According to r²SCAN + SOC, hole-type charge carriers in Bi2 Mg1 Sr2 [Cmc2₁] (remark: The undoped crystal's own electrons and holes change the coefficient by 10 μV/K or more up to 10¹⁸ per cm³ at 600 K and up to 10¹⁹ at 900 K, and the second set's often at heavier doping and lower temperature too. Those values hang on the gap, and on giving electrons and holes the same relaxation time. r2SCAN usually makes a gap too narrow. HSE06 gives these bands a gap of 0.47 eV) has a thermopower at 300 K for a doping level of 1e+18 cm⁻³ of 405 uV/K, a thermopower at 300 K for a doping level of 1e+19 cm⁻³ of 220 uV/K, a thermopower at 300 K for a doping level of 1e+20 cm⁻³ of 81 uV/K and a thermopower at 300 K for a doping level of 1e+21 cm⁻³ of 19 uV/K.
At the r²SCAN+rVV10 level, O1 S3 Sn4 [Pmn2₁] shows a n(Sn 5s) per atom summed over filled states of 1.7, an occupied Sn 5s band center relative to the valence band maximum of -5.91 eV, a n(Sn 5p) per atom summed over filled states of 1.5, an occupied Sn 5p band center relative to the valence band maximum of -3.58 eV, a n(O 2p) per atom summed over filled states of 5.0 and an occupied O 2p band center relative to the valence band maximum of -4.45 eV.
According to r2SCAN meta-GGA, La2CuZn4Ga3 [P-4m2] has an ε′(633 nm) of 0.58 and an imaginary part of the relative permittivity at 633 nm of 19.
According to r²SCAN+rVV10, cubic Cu₂O(110)/orthorhombic Sc₂Te₃(001) has a shortest nearest-neighbor distance across the interface of 2.00 Å.